Calculated properties

crystal & symmetry & method & result \\
\hline
rock salt GeSe & Fm-3m & r²SCAN & cell volume V 177.2 Å³; number of atoms in the cell 8; volume per atom 22.16 Å³ \\
cubic V₃CrPt₁₂ intermetallic & Im-3m & GGA-PBEsol & cell volume V (Z = 2) 462.3 Å³ \\